Q: What does r2SCAN give for Rh3Ge7 [Im-3m]?
A: The volume of the unit cell is 653.6 Å³, the number of formula units Z is 4 and the volume per atom is 16.34 Å³.

Task: estimate the MS2 result for tetragonal V₂SiSb₃ [P4̄m2].
Answer: conventional cell volume 108.5 Å³ and number of atoms in the cell 6

Q: What does PET-OMat-S (machine-learned potential) give for tetragonal Ta₂WCo₁₂ [I4/m]?
A: The volume of the unit cell (Z = 2) is 355.3 Å³.

Q: What does LDA give for orthorhombic ZrIrCu [Cmcm]?
A: The conventional cell volume (12 atoms) is 188.0 Å³ and the volume per atom is 15.67 Å³.

Task: estimate the PBEsol result for wurtzite ZnO [P63mc].
Answer: unit cell volume (4 atoms) 47.16 Å³

Task: estimate the r2SCAN result for orthorhombic AgIO₃ [Pnma].
Answer: volume of the unit cell (Z = 4) 317.2 Å³

Q: What does PET-OMat-S (machine-learned potential) give for cubic Te [Pm3̄m]?
A: The conventional cell volume (1 atom) is 32.88 Å³.

Task: estimate the SOGGA11 result for cubic SrMgIn₂ [Fm3̄m].
Answer: unit cell volume 483.1 Å³ and number of formula units Z 4

Task: estimate the PBEsol result for In4ScSbAs5N [P3m1].
Answer: conventional cell volume (Z = 1) 322.1 Å³ and volume per atom 26.84 Å³

Task: estimate the LDA result for BaSrZr2O6 [Pmm2].
Answer: unit-cell volume 141.3 Å³ and number of formula units Z 1

Task: estimate the r2SCAN result for tetragonal FeRu₂Ir₉ [P4/mmm].
Answer: cell volume V (12 atoms) 167.4 Å³

Q: What does SCAN+rVV10 give for trigonal ScGeTe₃ [P3̄1m]?
A: The volume of the unit cell is 312.1 Å³, the number of atoms in the cell is 10 and the volume per atom is 31.21 Å³.

Task: estimate the r²SCAN+rVV10 result for orthorhombic Cu₂MnSiS₄ [Pmn2₁].
Answer: cell volume V (16 atoms) 290.9 Å³

Q: What does PET-MAD-S 1.6 (machine-learned potential) give for tetragonal ZrSi₂N₄ [I4̄2d]?
A: The unit cell volume (28 atoms) is 293.9 Å³.

Q: What does r2SCAN give for tetragonal V₂MoNi [P4/mmm]?
A: The volume of the unit cell (4 atoms) is 52.44 Å³ and the volume per atom is 13.11 Å³.

Task: estimate the r²SCAN+rVV10 result for monoclinic VSb₂Se₄ [C2/m].
Answer: unit-cell volume 732.2 Å³ and number of atoms in the cell 28

Q: What does WC give for rhombohedral Mg₄ZnTe₅ [R3̄m]?
A: The cell volume V (hexagonal axes) is 760.5 Å³ and the number of formula units Z is 3.

Q: What does r2SCAN give for Sc4S3O4 [Amm2]?
A: The volume of the unit cell is 311.3 Å³, the number of atoms in the cell is 22 and the volume per atom is 14.15 Å³.

Task: estimate the r2SCAN result for tetragonal TiBe₃Cd₄Sn₈P₁₆ [I4̄].
Answer: volume of the conventional unit cell 1483 Å³, number of formula units Z 2 and volume per atom 23.17 Å³

Task: estimate the r²SCAN+rVV10 result for cubic IrPt₃Si₈ [Pm3̄m].
Answer: volume of the conventional unit cell (12 atoms) 187.5 Å³

Q: What does LDA give for hexagonal MnSi₂ [P6₄22]?
A: The unit cell volume is 101.4 Å³ and the number of formula units Z is 3.

Task: estimate the vdW-DF-cx result for orthorhombic SnSi₂O₆ [C222].
Answer: unit cell volume (18 atoms) 290.1 Å³

Task: estimate the r2SCAN result for hexagonal Co₃Pd₄B₃ [P6₃mc].
Answer: unit cell volume 219.8 Å³ and number of atoms in the cell 20

Q: What does LDA give for tetragonal MgMnSe₂ [I4̄2d]?
A: The conventional cell volume (16 atoms) is 377.3 Å³ and the volume per atom is 23.58 Å³.